At the r²SCAN+rVV10 level, Cs2As2Te5 [P-1] shows an electron occupation of the 5p subshell per cesium atom of 6.0, a centroid of the occupied Cs 5p PDOS (E_VBM = 0) of -8.78 eV, an electron occupation of the 4s subshell per arsenic atom of 1.9, a centroid of the occupied As 4s PDOS (E_VBM = 0) of -10.90 eV, an electron occupation of the 4p subshell per arsenic atom of 3.1 and a centroid of the occupied As 4p PDOS (E_VBM = 0) of -3.74 eV.
According to r2SCAN, triclinic Mg8Ga3Sn3 [P-1] has an electron occupation of the 5p subshell per tin atom of 3.6 and a tin 5p band centre (filled states only, Fermi level at zero) of -3.05 eV.
According to r2SCAN, rhombohedral ordered AuGa0.5Al0.5 [R3m] has an electron occupation of the 3p subshell per aluminum atom of 2.1 and an aluminum 3p band centre (filled states only, Fermi level at zero) of -4.21 eV.
According to r²SCAN+U, SrCoCmO4 [I4mm] has an electron occupation of the 3d subshell per cobalt atom of 7.1, a centroid of the occupied Co 3d PDOS (E_VBM = 0) of -2.73 eV, a Cm 6d orbital occupancy per atom of 1.2, an occupied Cm 6d band center relative to the VBM of -2.76 eV, a Cm 5f orbital occupancy per atom of 7.1 and an occupied Cm 5f band center relative to the VBM of -1.02 eV.